Simulation summary

Crystal, Space group, Case, Theory, Result
Sr6Bi3O2, I4/mmm, -, r2SCAN+rVV10, highest phonon frequency ω_max 327 cm⁻¹; ⟨ω_ph⟩ 132 cm⁻¹; Debye temperature θ_D from the average phonon frequency 254 K; widest phononic band gap 46 cm⁻¹; zero-point energy 24.6 meV per atom; specific isochoric heat capacity c_v at T = 298 K 0.221 J/(g K)
Mg2ZnN2, I4/mmm, at 16 GPa, r2SCAN+D3(BJ), calculated E_g (direct) 0.527 eV
SrAg2GeS4, I222, -, r2SCAN meta-GGA, minimum optical phonon frequency ω_min at the Γ point (imaginary modes negative) 53.71 cm⁻¹; average lattice thermal conductivity at room temperature 0.717 W/m-K; isotropic average of the lattice thermal conductivity tensor at room temperature in the absence of isotopic disorder 0.719 W/m-K
L12 TaIr3, Pm-3m, "rhodium at the iridium position (Rh_Ir), 1 in 24", r2SCAN meta-GGA, "unit-cell edge length a 3.897 Å; doped-site bond distance d_avg, averaged over the 12 nearest neighbours 2.754 Å; volume change per atom -0.104 %"